[rMS-RPBEl] Hf2CN (I41/amd, no. 141): density of states within about 0.2 eV of the Fermi level = 0.203 states/eV per atom
[HSE06] TaPt (Cmcm), +1.5% biaxial strain in the (010) plane: density of states within about 0.2 eV of the Fermi level = 0.483 states/eV per atom, mean Fermi velocity = 4.291 10⁵ m/s, energy relative to the unstrained cell = 10.02 meV/atom, mean in-plane stress, positive in tension = 6.567 GPa
[HSE06] VCrIr3Mn3 (P-6m2, no. 187), -2% [11-20] uniaxial strain (remark: doubtful: the cells may differ in a second way, such as a distortion that only some of them made, so their differences needn't come from the stated change): density of states within about 0.2 eV of the Fermi level = 0.603 states/eV per atom, energy relative to the unstrained cell = -27.00 meV/atom, uniaxial stress, positive in tension = -2.946 GPa
[PBEsol] CoVO4 (Cmmm, no. 65), (100) plane strained biaxially by +1%: density of states within about 0.2 eV of the Fermi level = 0.527 states/eV per atom, energy relative to the unstrained cell = 3.325 meV/atom, mean in-plane stress, positive in tension = 6.038 GPa